Computed values

- In6AlN7 (I4/mmm): PET-OMat-S (machine-learned potential) conventional cell volume 350.4 Å³, number of formula units Z 2, volume per atom 12.52 Å³
- Mo4Se5S3 (Cm): DFT (LDA) conventional cell volume (24 atoms) 448.6 Å³
- Y$_{2}$Ni$_{2}$SiTe (R3m, no. 160): DFT-PBEsol conventional cell volume (hexagonal axes) 346.5 Å³, number of formula units Z 3
- ScAlGa2N4 (R3m): PET-MAD-S 1.6 (machine-learned potential) conventional cell volume (hexagonal axes) 229.5 Å³, number of formula units Z 3
- Ga$_{2}$SeTe$_{2}$ (Imm2, no. 44): DFT (LDA) conventional cell volume 282.1 Å³, number of atoms in the cell 10
- YSiTe3 (R-3): r²SCAN+rVV10 conventional cell volume (hexagonal axes, Z = 6) 993.9 Å³
- Bi2Fe2O5 (Cc): r²SCAN+U+rVV10 conventional cell volume (Z = 4) 506.5 Å³
- VPd2Pt (P4/mmm): DFT-HSE06 conventional cell volume (Z = 1) 58.74 Å³, volume per atom 14.68 Å³
- LaRu$_{2}$Sb$_{2}$ (I4/mmm, no. 139): PET-OMat-S (machine-learned potential) conventional cell volume 222.7 Å³, number of atoms in the cell 10
- AuS (F-43m, no. 216): SCAN conventional cell volume (8 atoms) 171.5 Å³
- KLiCdO$_{2}$ (P3m1, no. 156): DFT-PBEsol conventional cell volume 72.17 Å³, number of formula units Z 1
- orthorhombic Cu$_{2}$GeSe$_{3}$: r²SCAN+rVV10 conventional cell volume 255.1 Å³, number of atoms in the cell 12
- PbGeSi (C2/m): r²SCAN+rVV10 conventional cell volume (12 atoms) 320.4 Å³
- TaNbI$_{6}$Br$_{2}$ (C2, no. 5): HSE06+D3 conventional cell volume 720.8 Å³, number of formula units Z 2, volume per atom 36.04 Å³
- YAl$_{3}$N$_{4}$ (R3m, no. 160): PET-OMat-S (machine-learned potential) conventional cell volume (hexagonal axes) 297.6 Å³, number of formula units Z 3
- CuGaS$_{2}$ (Fdd2, no. 43): DFT-PBEsol conventional cell volume 585.0 Å³, number of formula units Z 8
- HS (P4$_{1}$2$_{1}$2, no. 92): r²SCAN+D3(BJ) conventional cell volume (Z = 8) 253.2 Å³
- In$_{4}$Ga$_{3}$AlAs$_{8}$ (P-4m2, no. 115): DFT-HSE06 conventional cell volume 409.9 Å³, number of formula units Z 1
- Pt: r²SCAN+D3 conventional cell volume 60.32 Å³, number of atoms in the cell 4
- Hf$_{2}$InN (R3m, no. 160): optB88-vdW conventional cell volume (hexagonal axes, Z = 3) 202.9 Å³
- ScZr$_{4}$NbN$_{6}$ (C2/m, no. 12): DFT-PBEsol conventional cell volume 274.6 Å³, number of formula units Z 2, volume per atom 11.44 Å³
- RaCaSeTe (R3m): PET-MAD-S 1.6 (machine-learned potential) conventional cell volume (hexagonal axes) 434.0 Å³, number of formula units Z 3
- Au$_{2}$AgSb (Amm2, no. 38): DFT-r2SCAN conventional cell volume (16 atoms) 316.1 Å³
- K2TaNbO6 (Pm): PET-MAD-S 1.6 (machine-learned potential) conventional cell volume 129.3 Å³, number of atoms in the cell 10, volume per atom 12.93 Å³
- NiCuAl (Cmcm): DFT (LDA) conventional cell volume 135.1 Å³, number of atoms in the cell 12, volume per atom 11.26 Å³
- NbTiGe$_{2}$ (P2/m, no. 10): optB88-vdW conventional cell volume 67.52 Å³, number of formula units Z 1
- KHF$_{2}$ (R-3m, no. 166): DFT (LDA) conventional cell volume (hexagonal axes) 188.0 Å³, number of formula units Z 3, volume per atom 15.67 Å³
- TlAgBiBr5 (C2/c): r²SCAN+rVV10 conventional cell volume (Z = 4) 1059 Å³
- LaAuO2 (R-3m): DFT-r2SCAN conventional cell volume (hexagonal axes, Z = 3) 232.7 Å³, volume per atom 19.39 Å³
- NaCuI$_{2}$Br$_{6}$ (P-1, no. 2): r²SCAN+rVV10 conventional cell volume (10 atoms) 311.1 Å³
- YSi2 (P6/mmm): DFT (LDA) conventional cell volume 54.17 Å³, number of formula units Z 1, volume per atom 18.06 Å³
- CsIrPbH$_{6}$ (R3m, no. 160): DFT-r2SCAN conventional cell volume (hexagonal axes, Z = 3) 445.8 Å³